GaAl4P5 [Imm2, No. 44] / MACE-MPA-0+D3(BJ) (machine-learned potential) / conventional cell volume (20 atoms): 403.4 Å³